## wurtzite GaN (P6_3mc), nitrogen-site vacancy adjacent to beryllium at the gallium position
HSE results
remark: shallow levels aren't counted
q_max (most positive stable charge): 2 e
min. stable charge state: 0 e